a-Si₀.₁B₀.₂N₀.₃H₀.₄ (ρ = 1.727 g/cm³) was studied in r²SCAN+rVV10 (remark: a learned potential made the glass), where its constant-volume specific heat (harmonic approximation, 100 K) equals 0.311 J/g·K, its constant-volume specific heat (harmonic approximation, 150 K) equals 0.498 J/g·K, its constant-volume specific heat (harmonic approximation, 200 K) equals 0.685 J/g·K, its constant-volume specific heat (harmonic approximation, 250 K) equals 0.868 J/g·K, its constant-volume specific heat (harmonic approximation, 300 K) equals 1.04 J/g·K and its constant-volume specific heat (harmonic approximation, 400 K) equals 1.34 J/g·K.
Within r²SCAN+rVV10, a-ZrO₂–Y₂O₃ (91.3 mol% ZrO₂, 8.7 mol% Y₂O₃) (remark: a learned potential made the glass) is found to have a constant-volume specific heat (harmonic approximation, 100 K) of 0.176 J/g·K, a constant-volume specific heat (harmonic approximation, 150 K) of 0.279 J/g·K, a constant-volume specific heat (harmonic approximation, 200 K) of 0.359 J/g·K, a constant-volume specific heat (harmonic approximation, 250 K) of 0.417 J/g·K, a constant-volume specific heat (harmonic approximation, 300 K) of 0.458 J/g·K and a constant-volume specific heat (harmonic approximation, 400 K) of 0.510 J/g·K.